Calculated properties

- type-IV clathrate elemental silicon: r2SCAN ⟨V_Bader⟩(Si) 22.1 Å³
- MgIr4B4 [P42/nmc]: r2SCAN ⟨V_Bader⟩(Mg) 5.7 Å³, ⟨V_Bader⟩(Ir) 17.5 Å³, ⟨V_Bader⟩(B) 7.0 Å³
- Na2HF [R-3m]: r2SCAN ⟨V_Bader⟩(Na) 8.7 Å³, ⟨V_Bader⟩(H) 16.5 Å³, ⟨V_Bader⟩(F) 17.3 Å³
- C26H20Mn2N4O12P2 [P-1]: r2SCAN+rVV10 ⟨V_Bader⟩(N) 14.3 Å³, ⟨V_Bader⟩(H) 5.4 Å³, ⟨V_Bader⟩(Mn) 10.4 Å³, ⟨V_Bader⟩(C) 9.7 Å³, ⟨V_Bader⟩(P) 2.9 Å³, ⟨V_Bader⟩(O) 17.2 Å³
- CaY5Ag4 [P4/mmm]: r2SCAN ⟨V_Bader⟩(Ca) 20.1 Å³, ⟨V_Bader⟩(Y) 23.5 Å³, ⟨V_Bader⟩(Ag) 32.3 Å³
- Ba2 Cu1 O8 Pt1 Y2 [Pnma]: r2SCAN+U ⟨V_Bader⟩(Ba) 22.6 Å³, ⟨V_Bader⟩(Y) 12.0 Å³, ⟨V_Bader⟩(Cu) 9.6 Å³, ⟨V_Bader⟩(Pt) 12.1 Å³, ⟨V_Bader⟩(O) 12.9 Å³
- Mg6 Sc2 Zr1 [P6/mmm]: r2SCAN ⟨V_Bader⟩(Sc) 30.1 Å³, ⟨V_Bader⟩(Mg) 13.4 Å³, ⟨V_Bader⟩(Zr) 55.6 Å³
- Ag1 Be1 Br4 Tl1 [P21/m]: r2SCAN+rVV10 ⟨V_Bader⟩(Tl) 31.4 Å³, ⟨V_Bader⟩(Ag) 20.5 Å³, ⟨V_Bader⟩(Be) 2.1 Å³, ⟨V_Bader⟩(Br) 33.7 Å³